According to r2SCAN+rVV10 with HSE06 band edges, K2SiF6(111) contacted by TaB2(0001) (remark: this method failed a lab check: a barrier's change between two metals on one substrate) has a Schottky barrier height for electrons of 6.54 eV and a Schottky barrier height for holes of 3.66 eV. At the DD-RSH-CAM level, a N_O center in BaLa2ZnO5 in I4/mcm (site 16l at 0.15 0.65 0.37) (remark: further charges may be stable) shows a (3+/2+) charge transition level above the VBM of 1.71 eV, a (3+/2+) charge transition level below the CBM of 4.08 eV, a (2+/0) charge transition level above the VBM of 1.97 eV, a (2+/0) charge transition level below the CBM of 3.81 eV, a (0/−) charge transition level above the VBM of 2.64 eV and a (0/−) charge transition level below the CBM of 3.14 eV. According to DFT-HSE06, a (2 0 -1) slab of Ca2Bi2O2S3 in C2/m (terminated by S over Bi, from the bulk band edges) has a VBM depth below vacuum of 5.3 eV. According to r2SCAN+D3(BJ)-ATM, YGaAl2N4 in Pmm2 (+3.6% uniaxial strain along [010], other dimensions held) has a wavenumber of the lowest-lying optical phonon at the Brillouin zone centre (negative if imaginary) of 132.2 cm^-1, a mean clamped-ion dielectric constant of 5.468 and an orientationally averaged refractive index in the long-wavelength limit of 2.338. According to r2SCAN+rVV10, 6H-CdI2 in P-3m1 has an electron effective mass m* of 0.59 m_0. According to DFT-r2SCAN, hcp Al (+1.6% uniaxial strain along [0001]) has a wavenumber of the lowest-lying optical phonon at the Brillouin zone centre (negative if imaginary) of 154.2 cm^-1. At the r2SCAN shifted to the HSE06 gap level, SrAg2SiSe2S2 in C2 shows a refractive index in the long-wavelength limit of 2.47, an ε∞ of 6.10, an optical constant n at 589 nm of 2.65, a Δn (long-wavelength limit) of 0.175, a Δn(589 nm) of 0.224 and a direct absorption edge (α = 1 μm⁻¹) of 2.71 eV. According to r2SCAN+rVV10, AgMgSn2Te4 in P2/m has an unscreened plasma energy of the conduction electrons of 3.08 eV, an unscreened plasma energy (minimum over polarisation directions) of 2.80 eV, an energy of the lowest plasmon mode of 15.03 eV, an onset of interband transitions of 0.31 eV, a solar absorptance at zero transmittance of 54 % and a visible light transmittance of a 10 nm film of 25 %.